First-principles data

Task: estimate the PBEsol result for NbRuCo2 in P4/mmm ([001], [110] shear strain component = +1.5%).
Answer: frequency of the lowest Γ-point optical mode (negative values denote imaginary frequencies) 162.2 cm⁻¹

Task: estimate the r2SCAN result for Pd4AlSb in Pnma.
Answer: DOS at E_F with SOC 0.20 per eV per atom

Task: estimate the r2SCAN result for Pd2PtGe2 in Cmc21.
Answer: DOS at E_F 0.30 per eV per atom

Q: What does mBEEF give for Ta4FeCu3 in Pmmm (remark: doubtful: it includes the strain energy of another functional's geometry)?
A: The enthalpy of formation is 0.11 eV/atom.

Q: What does HSE06 give for I-42d MgGeAs2(110) on I-42d CuInSe2(110) (remark: not checked against measurements)?
A: The VBO (MgGeAs2 − CuInSe2) is 0.00 eV and the CBO (MgGeAs2 − CuInSe2) is 0.79 eV.

Task: estimate the r2SCAN result for CaIr2O6 in P-31m.
Answer: cohesive energy E_c including the spin-orbit interaction 4.97 eV/atom

Q: What does r2SCAN give for a statistically disordered mixed crystal of Ca3Ge0.905Sn0.095O in Pm-3m?
A: The atomic volume is 21.0 Å^3/atom.

Q: What does LDA give for the Nb6Ru7 (10-11) surface in R-3m (film thickness 13.1 Å)?
A: The average DOS within approximately ±0.2 eV of the Fermi level is 1.020 states/eV per atom.

Q: What does r2SCAN give for HfO2 in Pmn21 (at 300 K)?
A: The third-order force as a percentage of the second-order force for classical thermal displacements is 12, the percentage contribution of four-phonon processes to the scattering of heat-carrying phonons is 4 and the coherence contribution to lattice thermal conductivity in percent is 2.

Q: What does r²SCAN with HSE06 band edges give for the O-terminated diamond (100)/V3Sb interface (remark: this method failed its lab check)?
A: The electron injection barrier is 2.54 eV and the hole injection barrier is 2.76 eV.

Q: What does r²SCAN with HSE06 band edges give for a native silicon interstitial in SrSiN2 in P21/c (at the allowed chemical potentials that minimize its formation energy) (remark: further charges may be stable)?
A: The formation energy (charge +4, Fermi level at VBM) is 0.22 eV, the formation energy (charge +2, Fermi level at VBM) is 1.61 eV, the formation energy (charge +1, Fermi level at VBM) is 3.55 eV and the formation energy (charge 0, Fermi level at VBM) is 6.09 eV.

Q: What does r2SCAN give for CaAu2(SO4)4 in C2/m?
A: The average electron effective mass is 17.00 m_e.

Q: What does r²SCAN+rVV10 give for Ti2TaVN2 in P4mm?
A: The enthalpy of formation is -1.33 eV/atom.

Task: estimate the r2SCAN result for Zr2TaIr3 in Immm.
Answer: mean atoms-in-molecules (AIM) basin volume for Zr 13.1 Å3, mean atoms-in-molecules (AIM) basin volume for Ta 12.2 Å3 and mean atoms-in-molecules (AIM) basin volume for Ir 22.9 Å3

Q: What does HSE06 give for interstitial Cl in amorphous Si4O5N2 (mean over sites) (remark: this method failed its lab check in oxides; a learned potential made the glass; HSE06 spreads holes too much in silica)?
A: The (+1/0) level relative to the valence band maximum is 1.05 eV, the (+1/0) level's depth below the conduction band minimum is 4.41 eV, the (0/-1) level relative to the valence band maximum is 1.46 eV and the (0/-1) level's depth below the conduction band minimum is 3.99 eV.

Q: What does HSE06 give for fluorine replacing oxygen in non-crystalline Nb2O5 (remark: this method missed its lab check; a learned potential made the glass; only 2 of 6 sites gave a value)?
A: The σ of the vertical level E − E_V over sites, q = -1 → 0 is 0.27 eV.